TlRbHgTe (F-43m, No. 216) was studied in DFT (PBEsol), where its direction-averaged hole mass mh (harmonic mean) equals 0.837 mₑ, its elastic stiffness c11 equals 28.21 GPa, its elastic stiffness c12 equals 18.20 GPa, its elastic stiffness c44 equals -0.15 GPa and its median optical transition energy E_med equals 2.527 eV.
Si4N4SO (Cm, No. 8) was studied in DFT (PBEsol) (remark: doubtful), where its direction-averaged hole mass mh (harmonic mean) equals 2.296 mₑ.
Within SOGGA11, delafossite CuGaO2 (remark: doubtful) is found to have a direction-averaged hole mass mh (harmonic mean) of 0.995 mₑ.
Within r2SCAN+SOC, MgMo5S8 (F-43m, No. 216) (remark: doubtful: the gap is so narrow that the bands may be inverted) is found to have a direction-averaged hole mass mh (harmonic mean) of 1.759 mₑ.
Within HSE06 hybrid DFT, cubic CaGeO3 perovskite is found to have a direction-averaged hole mass mh (harmonic mean) of 0.913 mₑ.
Within mBJ, Bi3NbO7 (C2221, No. 20) (biaxial ε∥ = +1.6%, (010) plane) is found to have a direction-averaged hole mass mh (harmonic mean) of 3.917 mₑ.
Within SCAN+rVV10, HfPt2S2Se4 (C2/m) is found to have a direction-averaged hole mass mh (harmonic mean) of 1.004 mₑ.
Within DFT (PBEsol), ordered AgI0.25Cl0.75 (Pm-3m, No. 221) is found to have a direction-averaged hole mass mh (harmonic mean) of 0.415 mₑ, a Hill-averaged shear modulus GH of 10.39 GPa, a Young's modulus E in the Hill approximation of 29.29 GPa, a largest normal-mode wavenumber at the simulation cell's Brillouin-zone center of 161.8 cm⁻¹, an alloy formation enthalpy from the Fm-3m parent compounds AgCl and AgI of 17.07 meV/atom and a ν_VRH of 0.409.
SnSi5C6 (R3) (-1% uniaxial strain along [0001]) was studied in r2SCAN+rVV10, where its direction-averaged hole mass mh (harmonic mean) equals 0.594 mₑ.
Ca6W2N6O (R-3, No. 148) (at 6 gigapascals) was studied in DFT (PBEsol), where its direction-averaged hole mass mh (harmonic mean) equals 0.810 mₑ and its median optical transition energy E_med equals 4.686 eV.
ordered Ga0.5Al0.5P0.5As0.5 (P3m1, No. 156) was studied in MS2, where its direction-averaged hole mass mh (harmonic mean) equals 0.227 mₑ.
Within rev-vdW-DF2, CO2-III (-1.2% uniaxial deformation along [100]) is found to have a direction-averaged hole mass mh (harmonic mean) of 2.849 mₑ, a strain energy per atom of 0.249 meV/atom and a uniaxial stress σ (positive in tension) of -0.165 GPa.